First-principles data

HSE06 gives RbNa2ScBr6 (space group R3) a calculated E_gap of 4.79 eV. r2SCAN+rVV10 with HSE06 band edges predicts that a Zn antisite on the In site in AgZnInSe3 (space group Cm) (under the most favorable growth conditions for the defect) (remark: further charges may be stable) has a defect formation enthalpy with the Fermi energy at midgap of 0.19 eV. r2SCAN gives tetragonal CsAuBr3 perovskite (space group I4/mmm) (-2.4% biaxial strain parallel to (001)) an electron band mass of 0.13 m0. r2SCAN predicts that Cu2PdGe (space group Fmmm) has an unscreened Drude plasma energy of 6.37 eV, a minimum principal-axis bare plasma energy ħω_p,min of 5.41 eV, a lowest plasmon excitation energy of 16.61 eV, a plasmonic figure of merit −ε′/ε″ at 633 nm of 0.66, a solar energy absorption of an opaque layer of 32 % and a luminous transmittance of a 10 nm thick film of 33 %. r2SCAN+U predicts that CaScPuO6 (space group P-31c) has an average volume of calcium atoms by Bader partitioning of 12.5 Å^3, an average volume of scandium atoms by Bader partitioning of 8.6 Å^3, an average volume of plutonium atoms by Bader partitioning of 13.0 Å^3 and an average volume of oxygen atoms by Bader partitioning of 15.3 Å^3. DD-RSH-CAM gives a H interstitial in sillenite Bi12GeO20 a transition level (+1/−1) above E_v of 3.58 eV and a transition level (+1/−1) below E_c of 0.69 eV. PET-OMat-S (machine-learned potential) predicts that Sc5Ga3N8 (space group C222) has an E_f of -1.20 eV atom⁻¹. the study of a defect in HSE06 (with r2SCAN+rVV10's lattice and size correction) gives Ti at the Bi position in BiSbS3 (space group Pnma) an E_C − E_D (HSE06) of 0.56 eV and a deepest defect transition level measured from the nearer of the VBM and CBM (HSE06) of 0.56 eV. r2SCAN+rVV10 predicts that I4/mcm CuAl2(110) on Pmc21 AlGaN2(100) [wurtzite (11-20)] has a shortest interfacial contact distance of 1.86 Å and a dipole-induced potential shift at the interface of 0.212 eV. r2SCAN gives WRu3 (space group Pmmn) a W 5d electron count per atom (filled states) of 4.8, a band center ε_5d − E_F of occupied W states of -2.86 eV, a Ru 4d electron count per atom (filled states) of 7.2 and a band center ε_4d − E_F of occupied Ru states of -2.90 eV. r2SCAN predicts that Sc8PdZn2 (space group C2/m) has a net spin moment of 0.12 Bohr magnetons per atom. PBEsol gives ZrSnS2Te2 (space group Cc) an average distance between Te and its 3 nearest neighbours of 2.968 Å. r2SCAN+rVV10 gives amorphous La52Nb48 oxide (remark: a learned potential made the glass; this method failed its lab check; its conductivities tend to be low) a κ_AF(600 K) of 0.802 W m-1 K-1. r2SCAN gives Sc2TiO5 (space group Amm2) a mass per unit volume of 3.62 g cm⁻³ and an E_coh of 7.03 eV atom⁻¹. r2SCAN predicts that Pd6CuGa2 (space group P42/mnm) has an imaginary dielectric function ε_2 (interband only) at 0.5 eV of 57, an imaginary dielectric function ε_2 (interband only) at 0.75 eV of 43, an imaginary dielectric function ε_2 (interband only) at 1 eV of 33, an imaginary dielectric function ε_2 (interband only) at 1.25 eV of 27, an imaginary dielectric function ε_2 (interband only) at 1.5 eV of 22 and an imaginary dielectric function ε_2 (interband only) at 2 eV of 17. r2SCAN gives MgZrRuRh (space group P4mm) an abs. cross section per particle volume (small sphere in water, 400–700 nm) of 14 μm²/μm³ and an abs. cross section per particle volume (small sphere in water, 700–1350 nm) of 6.5 μm²/μm³.